DFT results

- TiTaWGeC$_2$ (P6$_3$mc): r²SCAN in-plane strain for the best match to a 4H-SiC(0001) substrate without symmetry breaking 1.1 %, smallest commensurate supercell area on 4H-SiC(0001) with strain ≤ 2% 8 Å², ε$_{misfit}$ on 4H-SiC(0001) (best simple match with symmetry retained) 1.1 %, misfit strain for the best simple match to 4H-SiC(0001) 1.1 %